First-principles data

magnesium complexed with phosphorus in Al4Ga30In2N36 by VASP (PBE) => defect level above the VBM 0.7043 eV, DLTS T_max 386 K, PL energy 2.37 eV, radiative electron capture rate constant 0.739 10⁻¹³ cm³/s